Simulation summary

Q: What does PBEsol give for GaGe (P63mc)?
A: The volume of the conventional unit cell (4 atoms) is 88.91 Å³.